DFT results

CrRu5Si4 (space group P4/mmm)
functional: DFT-PBEsol
remark: not the ground state
average volume per atom: 12.4 Å^3/atom

PtIn3Ga3Ge2 (space group P-62m)
functional: DFT-r2SCAN
average volume per atom: 19.9 Å^3/atom